DFT results

SevenNet-0 (machine-learned potential) predicts that Cs₄SrCaMg₂Bi₄ (Fmm2) has a volume of 44 Å³ per atom.

r2SCAN+rVV10 gives a Ti₉Se₂ (010)/Ta (110) junction a work of separation of 3.21 J/m², a shortest distance across of 2.56 Å and a contact potential of -0.98 eV.

HSE06 with spin–orbit coupling predicts that Ag₂GeTe₃ (Cc) has a undoped conductivity over relaxation time (best conducting, 300 K) of 0.0047 ×10¹⁸ per Ω m s, a undoped conductivity over relaxation time (best conducting, 600 K) of 0.19 ×10¹⁸ per Ω m s, a undoped conductivity over relaxation time (best conducting, 900 K) of 0.80 ×10¹⁸ per Ω m s, a undoped conductivity over relaxation time (second, 300 K) of 0.0029 ×10¹⁸ per Ω m s, a undoped conductivity over relaxation time (second, 600 K) of 0.12 ×10¹⁸ per Ω m s and a undoped conductivity over relaxation time (second, 900 K) of 0.50 ×10¹⁸ per Ω m s.

r2SCAN predicts that the (101̄) Ba₂MgO₃ surface (C2/c) (outermost layer BaMg, subsurface BaO₂, from the bulk band edges) has a surface ionization energy of 3.7 eV.

r2SCAN predicts that Nb₁₄SnSb (Cmmm) has a computed band gap of 0.0 eV.

r2SCAN gives W26Os (Im-3m) (no spin) a volume of 16 Å³ per atom.

HSE06 with spin–orbit coupling predicts that positive charge carriers (holes) in spinel ZnSc₂Se₄ has a Seebeck coefficient at 900 K (doping 1e+18 per cm³) of 528 μV/K, a Seebeck coefficient at 900 K (doping 1e+19 per cm³) of 423 μV/K, a Seebeck coefficient at 900 K (doping 1e+20 per cm³) of 233 μV/K and a Seebeck coefficient at 900 K (doping 1e+21 per cm³) of 91 μV/K.

r2SCAN predicts that IrInGa (P6̄2m) has a unscreened plasma energy of free electrons of 4.71 eV, a least unscreened plasma energy over polarisations of 4.49 eV, a lowest plasmon of 16.50 eV, a plasmonic quality −ε1/ε2 at 633 nm of 0.24, a sunlight absorbed by an opaque piece of 36 % and a daylight through a 10 nm film of 24 %.